First-principles data

Q: What does SevenNet-0 (machine-learned potential) give for Ge4 Pb2 Se1 Te5 [C2/m, no. 12]?
A: The unit cell volume is 705.4 Å³ and the number of formula units Z is 2.

Task: estimate the PBEsol result for Ga1 In1 N2 [R-3m, no. 166].
Answer: unit cell volume (hexagonal axes, 12 atoms) 131.2 Å³

Task: estimate the PBEsol result for Ag1 Ba1 Mg2 Zn1 [I4mm, no. 107].
Answer: unit cell volume (Z = 2) 253.5 Å³

Q: What does SevenNet-0 (machine-learned potential) give for Br3 Fe1 Tl1 [Pnma, no. 62]?
A: The unit cell volume is 585.2 Å³, the number of formula units Z is 4 and the volume per atom is 29.26 Å³.

Task: estimate the LDA result for Nb1 Ta3 Te8 [R-3m, no. 166].
Answer: unit cell volume (hexagonal axes) 920.7 Å³ and number of atoms in the cell 36

Q: What does HSE06 give for Y3ScO6 [R-3]?
A: The unit cell volume (hexagonal axes) is 841.8 Å³ and the number of formula units Z is 6.

Q: What does r2SCAN+rVV10 give for Au1 Cu1 La2 [Pmn2$_1$, no. 31]?
A: The unit cell volume (8 atoms) is 207.3 Å³.

Task: estimate the r2SCAN result for Ag1 Au2 Cu2 In1 [P-6m2, no. 187].
Answer: unit cell volume 96.91 Å³ and number of atoms in the cell 6

Q: What does r2SCAN+rVV10 give for Al3 Co2 Ni1 [C2/m, no. 12]?
A: The unit cell volume is 140.8 Å³, the number of atoms in the cell is 12 and the volume per atom is 11.73 Å³.

Q: What does r2SCAN give for H2 K1 N1 [P2$_1$/m, no. 11]?
A: The unit cell volume is 104.9 Å³, the number of atoms in the cell is 8 and the volume per atom is 13.11 Å³.

Q: What does HSE06 give for A15 Cr3Pt [Pm-3n] (remark: doubtful: a missing or small moment may come from starting with too little spin, or none)?
A: The unit cell volume (8 atoms) is 97.61 Å³.

Q: What does rVV10 give for C$_{28}$H$_{22}$O$_2$S$_4$ [P2$_1$/c, no. 14]?
A: The unit cell volume is 1181 Å³ and the number of atoms in the cell is 112.

Q: What does r2SCAN+U give for V4O7F5 [P1]?
A: The unit cell volume (16 atoms) is 200.5 Å³.

Q: What does PBEsol give for F1 Mg6 N1 Pb1 Sn1 [F-43m, no. 216]?
A: The unit cell volume is 703.2 Å³, the number of atoms in the cell is 40 and the volume per atom is 17.58 Å³.

Q: What does r2SCAN give for O12 Ru3 Sr2 [I4$_1$/a, no. 88]?
A: The unit cell volume (68 atoms) is 1068 Å³.

Q: What does vdW-DF2 give for C$_4$H$_{12}$Cl$_6$O$_4$Ta$_2$ [P-1, no. 2]?
A: The unit cell volume (28 atoms) is 393.7 Å³ and the volume per atom is 14.06 Å³.

Q: What does PBEsol give for Al1 Mg1 Rh1 [P-62m, no. 189]?
A: The unit cell volume (Z = 3) is 144.4 Å³.

Q: What does HSE06 give for Hf2 O3 [C2/m, no. 12]?
A: The unit cell volume is 258.0 Å³, the number of formula units Z is 4 and the volume per atom is 12.90 Å³.

Q: What does optB88-vdW give for Al3 Co1 Ir2 Ti3 [P-62m, no. 189]?
A: The unit cell volume (Z = 1) is 133.1 Å³ and the volume per atom is 14.79 Å³.

Task: estimate the HSEsol result for Cu12 Nb3 Ta1 Te16 [I-43m, no. 217].
Answer: unit cell volume 1653 Å³ and number of atoms in the cell 64

Task: estimate the PBE result for Ag1 B2 Li1 Si2 [P-3m1, no. 164].
Answer: unit cell volume 81.96 Å³ and number of atoms in the cell 6

Task: estimate the r2SCANh result for Ba1 In2 Mg1 [Fm-3m, no. 225].
Answer: unit cell volume (Z = 4) 481.1 Å³ and volume per atom 30.07 Å³

Q: What does PBE give for O4 Si1 Sn1 [C2, no. 5]?
A: The unit cell volume is 462.4 Å³, the number of formula units Z is 4 and the volume per atom is 19.27 Å³.

Task: estimate the r2SCAN result for B2 Ge1 Mo4 Sn1 [P-6m2, no. 187].
Answer: unit cell volume 114.2 Å³, number of atoms in the cell 8 and volume per atom 14.28 Å³

Q: What does r2SCAN give for Ge [P4$_3$2$_1$2, no. 96]?
A: The unit cell volume is 250.8 Å³ and the number of atoms in the cell is 12.

Task: estimate the r2SCAN+U result for F1 Fe1 Na1 O4 P1 [C2/c, no. 15].
Answer: unit cell volume (32 atoms) 362.9 Å³

Task: estimate the PET-OMAD-S (machine-learned potential) result for rock-salt PbSe.
Answer: unit cell volume (Z = 4) 227.5 Å³

Q: What does PBEsol give for Fe2Co2Si [R-3m]?
A: The unit cell volume (hexagonal axes) is 159.5 Å³ and the number of formula units Z is 3.

Q: What does EAM (force field) give for Pd2 Ti1 Zr3 [Amm2, no. 38] (remark: doubtful: it relaxed to a cell whose proportions differ from the given one's by over 8%)?
A: The unit cell volume (12 atoms) is 239.0 Å³.

Q: What does PET-OMat-S+D3(BJ) (machine-learned potential) give for Cd4Zn2SSe5 [P1]?
A: The unit cell volume (Z = 1) is 312.3 Å³.

Q: What does r2SCAN give for NaThMnH6 [F-43m]?
A: The unit cell volume is 339.5 Å³, the number of atoms in the cell is 36 and the volume per atom is 9.430 Å³.

Q: What does r2SCAN+rVV10 give for C1 O2 [Fm-3m, no. 225]?
A: The unit cell volume is 88.06 Å³ and the number of formula units Z is 4.